First-principles data

## nickel beryllium boride (Ni4BeB4) (space group C2/c, #15)
a learned potential, at 300 K with vibrations, on a structure that the potential relaxed and DFT didn't results
vibrationally corrected equilibrium volume at 300 K (machine learning interatomic potential): 7.94 Å^3/atom

## radium silver oxide (RaAgO2) (space group Cmcm, #63)
r2SCAN+rVV10 results
volumetric mass density: 8.00 g/cc
energy relative to competing phases: 50 meV/atom
cohesive energy: 4.15 eV/atom
DOS(EF): 0.16 per eV per atom